DFT results

F-43m BeSe(110) on Pnma MoO3(100) / r2SCAN+rVV10 / work of separation 0.51 J/m² / shortest distance across 1.61 Å / interface dipole -0.45 eV